Compound & Symmetry & System & Theory & Result \\
\hline
β-Ga2Se3 & Cc & P on Se's site & r²SCAN, against HSE06's band edges & defect acceptor level above the valence band edge 0.59 eV; deepest defect transition level, from the nearer of the VBM and CBM 0.59 eV; photon energy ħω_max at the maximum of the defect emission band 1.08 eV; classical energy barrier to non-radiative capture at the defect 0.68 eV \\
Cu1 Ga1 S1 Se1 & I2$_{1}$2$_{1}$2$_{1}$, orthorhombic & As substituting for S (As$_{S}$) & r²SCAN, against HSE06's band edges & defect acceptor level above the valence band edge 0.23 eV; deepest defect transition level, from the nearer of the VBM and CBM 0.23 eV \\